Computed values

With r2SCAN, we obtain for Ba₄HfTi₃O₁₂ (I4mm, #107) a powder SHG coefficient of 6.32 pm/V, a max. d_SHG (all polarizations parallel) of 7.59 pm/V and a Miller coefficient of 0.082 pm/V.